{"formula": "calcium indium oxide Ca₃InO", "sg": "P6₃/mmc, #194", "xc": "MACE-MPA-0 (machine-learned potential)", "cell volume V [Å³]": 245.9, "number of formula units Z": 2}
{"formula": "C26H24Br2CuN4O8", "sg": "P-1", "xc": "r2SCAN+rVV10", "unit cell volume [Å³]": 667.5, "number of atoms in the cell": 65}